First-principles data

At the HSE06 level, an In-on-Mg antisite defect in InMg2AgSe4 [I-42m] (remark: further charges may be stable) shows a (0/+) CTL above the VBM of 2.18 eV and a (0/+) CTL below the CBM of 0.04 eV. According to r²SCAN with HSE06 band edges, Fe at the Sr position in beta-Sr2SiO4 [P21/c] (site multiplicity 4, Wyckoff letter e, coordinates 0.31 0.16 0.08) has a (2-/-) CTL above the VBM of 5.88 eV and a (2-/-) CTL below the CBM of 0.46 eV. According to PBE0, Mg at the Hf position neighboring Mg at the Hf position in baddeleyite-type HfO2 (remark: Mg_Hf–Mg_Hf(-4) may not be converged) has a (4-/2-) CTL above the VBM of 2.39 eV. At the HSE06 level, S on O's site in Sr4O(SeO3)Se2 [Pm] (site 1b at 0.67 0.5 0.33) shows a (0/2+) CTL above the VBM of 0.70 eV and a (0/2+) CTL below the CBM of 2.66 eV. According to r²SCAN with HSE06 band edges, B on Ge's site in SrCa3Ge2 [Pmc21] (site 2a at 0 0.36 0.76) has a (0/+) CTL above the VBM of 0.04 eV, a (0/+) CTL below the CBM of 0.77 eV, a (-/0) CTL above the VBM of 0.49 eV and a (-/0) CTL below the CBM of 0.33 eV. According to r²SCAN with HSE06 band edges, an Ag-on-Hg antisite defect in HgCuAgSiS4 [I-4] has a (-/0) CTL above the VBM of 0.10 eV and a (-/0) CTL below the CBM of 1.36 eV. According to HSE06, Mg vacancy in chalcopyrite MgSiP2 [I-42d] has a (3+/4+) CTL above the VBM of 0.33 eV, a (3+/4+) CTL below the CBM of 1.68 eV, a (2+/3+) CTL above the VBM of 0.40 eV, a (2+/3+) CTL below the CBM of 1.60 eV, a (2-/-) CTL above the VBM of 1.02 eV and a (2-/-) CTL below the CBM of 0.98 eV. According to HSE06, N at the S position in CoAsS [Pmn21] has a (-/0) CTL above the VBM of 0.01 eV and a (-/0) CTL below the CBM of 0.80 eV. At the PBE0 level, a F interstitial neighboring a F interstitial in fluorite CaF2 shows a (0/+) CTL above the VBM of 1.41 eV, a (-/0) CTL above the VBM of 2.40 eV and a (2-/-) CTL above the VBM of 2.68 eV. At the r2SCAN level, Yb at the Sc position in Sc2O3 glass (avg. over sites) (remark: the same calculation in HSE06 failed its lab check; a learned potential made the glass) shows a (0/+) CTL above the VBM of 0.14 eV and a (-/0) CTL above the VBM of 3.08 eV. According to HSE06, an O interstitial in baddeleyite (ZrO2) (remark: further charges may be stable) has a (0/2+) CTL above the VBM of 1.00 eV, a (0/2+) CTL below the CBM of 4.26 eV, a (2-/0) CTL above the VBM of 2.50 eV and a (2-/0) CTL below the CBM of 2.76 eV. At the r2SCAN level, N at the O position neighboring Si at the Al position in rhombohedral AlLaO3 shows a (+/4+) CTL above the VBM of 0.34 eV and a (0/+) CTL above the VBM of 1.04 eV. According to r2SCAN, C on N's site next to Ge on Al's site in wurtzite AlN [P63mc] has a (0/+) CTL above the VBM of 0.45 eV and a (2-/0) CTL above the VBM of 4.81 eV. At the r²SCAN+rVV10 with HSE06 band edges level, a Sb vacancy defect in InSbSe [Cm] (at (0.68, 0, 0.56), Wyckoff 2a) shows a (0/+) CTL above the VBM of 0.11 eV, a (0/+) CTL below the CBM of 1.40 eV, a (-/0) CTL above the VBM of 0.95 eV and a (-/0) CTL below the CBM of 0.56 eV. According to r²SCAN with HSE06 band edges, an Ir vacancy defect in IrSiS [P21/c] has a (0/+) CTL above the VBM of 0.79 eV, a (0/+) CTL below the CBM of 1.02 eV, a (-/0) CTL above the VBM of 1.13 eV and a (-/0) CTL below the CBM of 0.68 eV. According to DD-RSH-CAM, an O vacancy defect in Ruddlesden-Popper ZrBa2O4 (site multiplicity 4, Wyckoff letter e, coordinates 0 0 0.16) (remark: further charges may be stable) has a (+/2+) CTL above the VBM of 3.75 eV, a (+/2+) CTL below the CBM of 2.18 eV, a (0/+) CTL above the VBM of 4.93 eV and a (0/+) CTL below the CBM of 1.01 eV. At the HSE06 level, a H interstitial in Ga2SrO4 [P21/c] shows a (-/+) CTL above the VBM of 4.22 eV and a (-/+) CTL below the CBM of 0.71 eV. At the HSE06 level, a Mo vacancy defect in triclinic Mo2Ag2O7 (Wyckoff position 2i (0.33, 0.32, 0.75)) shows a (-/0) CTL above the VBM of 0.30 eV, a (-/0) CTL below the CBM of 2.78 eV, a (2-/-) CTL above the VBM of 1.48 eV, a (2-/-) CTL below the CBM of 1.61 eV, a (5-/2-) CTL above the VBM of 2.52 eV and a (5-/2-) CTL below the CBM of 0.56 eV. According to r2SCAN, La at the Al position neighboring La at the Al position in corundum (Al2O3) has a (+/2+) CTL above the VBM of -0.09 eV, a (0/+) CTL above the VBM of 0.60 eV and a (-/0) CTL above the VBM of 7.15 eV. At the HSE06 level, S on O's site next to Zr on Si's site in alpha-quartz SiO2 [P3221] (remark: the host may rearrange around S_O–Zr_Si(+2)) shows a (+/2+) CTL above the VBM of 1.45 eV and a (+/2+) CTL below the CBM of 6.33 eV. At the r²SCAN with HSE06 band edges level, C on Bi's site in ZrCoBi [F-43m] shows a (-/0) CTL above the VBM of 0.62 eV and a (-/0) CTL below the CBM of 0.70 eV. According to DD-RSH-CAM, P at the Si position in triclinic CaSi2O5 (Wyckoff position 2i (0.37, 0.3, 0.93)) has a (-/+) CTL above the VBM of 6.90 eV and a (-/+) CTL below the CBM of 2.08 eV. According to HSE06, interstitial H in BiGaTeO6 [P312] has a (-/+) CTL above the VBM of 2.45 eV and a (-/+) CTL below the CBM of 1.14 eV. According to HSE06, C at the O position in SrGeO3 [P-1] (Wyckoff position 2i (0.31, 0.63, 0.67)) (remark: further charges may be stable) has a (2+/4+) CTL above the VBM of 1.74 eV, a (2+/4+) CTL below the CBM of 3.51 eV, a (0/2+) CTL above the VBM of 2.90 eV, a (0/2+) CTL below the CBM of 2.34 eV, a (-/0) CTL above the VBM of 3.23 eV and a (-/0) CTL below the CBM of 2.02 eV. At the r²SCAN with HSE06 band edges level, S at the P position in β-RuP4 (Wyckoff position 2i (0.27, 0.43, 0.45)) (remark: further charges may be stable) shows a (0/+) CTL above the VBM of 1.91 eV and a (0/+) CTL below the CBM of 0.02 eV. At the r²SCAN+rVV10 with HSE06 band edges level, Tb at the Cd position in ZnCdTe2 [P-4m2] (remark: 4f levels left out) shows a (0/+) CTL above the VBM of 1.80 eV and a (0/+) CTL below the CBM of 0.01 eV. At the DD-RSH-CAM level, Al at the Mg position in Li2Mg2S3O12 [Pbcn] shows a (-/+) CTL above the VBM of 7.54 eV and a (-/+) CTL below the CBM of 3.51 eV. At the HSE06 level, In at the Cd position in Zn3CdS4 [P-43m] (remark: further charges may be stable) shows a (0/+) CTL above the VBM of 2.91 eV and a (0/+) CTL below the CBM of 0.03 eV. At the HSE06 level, a Sn-on-S antisite defect in SnHfS3 [Pnma] (Wyckoff position 4c at (0.17, 0.25, 0.49)) (remark: further charges may be stable) shows a (3+/4+) CTL above the VBM of 0.63 eV, a (3+/4+) CTL below the CBM of 1.04 eV, a (2+/3+) CTL above the VBM of 0.67 eV, a (2+/3+) CTL below the CBM of 1.00 eV, a (+/2+) CTL above the VBM of 0.94 eV and a (+/2+) CTL below the CBM of 0.73 eV. At the r2SCAN level, B at the Si position neighboring a Si vacancy defect in 4H-SiC [P63mc] (remark: B_Si–v_Si can rearrange into a lower defect) shows a (2-/-) CTL above the VBM of 1.38 eV and a (3-/2-) CTL above the VBM of 2.31 eV. At the r²SCAN with HSE06 band edges level, a Bi-on-Ta antisite defect in orthorhombic Ta2Bi2SrO9 [Cmc21] shows a (2-/0) CTL above the VBM of 2.25 eV and a (2-/0) CTL below the CBM of 1.50 eV. According to DD-RSH-CAM, a Te vacancy defect in InAgTeSe [Cc] has a (0/2+) CTL above the VBM of 0.35 eV and a (0/2+) CTL below the CBM of 0.87 eV.